{"formula": "K3NbO6", "sg": "P-42m", "xc": "DFT (r2SCAN)", "net moment per formula unit [μB]": 0.00}
{"formula": "ZnCo2Ce2", "sg": "Cmce", "xc": "DFT (r2SCAN)", "remark": "the magnetic order is undecided", "net moment per formula unit [μB]": 0.76}
{"formula": "AlZnPSe", "sg": "R3m", "xc": "r2SCAN+rVV10", "total magnetic moment per formula unit [Bohr magnetons]": 0.00}
{"formula": "Sc2Sr", "sg": "I4/mmm", "xc": "DFT (r2SCAN)", "M_tot [μB per formula unit]": 0.00}
{"formula": "MoInO4", "sg": "Cmmm", "xc": "rVV10", "magnetic moment [μB/formula unit]": 1.00}
{"formula": "SrGe7P10", "sg": "P1", "xc": "DFT (r2SCAN)", "net moment per formula unit [μB]": 0.00}
{"formula": "L21 Ru2MnSi", "xc": "DFT (PBE)", "remark": "other calculations of this phase find no net moment", "magnetic moment [μB per formula unit]": 3.01}
{"formula": "SrCa(O2)2", "sg": "C2", "xc": "r2SCAN+rVV10", "total magnetic moment per formula unit [Bohr magnetons]": 0.00}
{"formula": "Al2SbP", "sg": "I-42d", "xc": "HSEsol", "magnetic moment [μB/formula unit]": 0.00}
{"formula": "KNiIO6 (potassium nickel(IV) periodate)", "sg": "P312", "xc": "DFT (PBE)", "total magnetic moment per formula unit [Bohr magnetons]": 0.00}
{"formula": "Li2MgSiO4", "sg": "I-42m", "xc": "r2SCAN+U", "magnetic moment [μB per formula unit]": 0.00}
{"formula": "InPt4Er", "sg": "F-43m", "xc": "DFT (r2SCAN)", "remark": "4f moments left out", "total spin moment [μB per formula unit]": 0.00}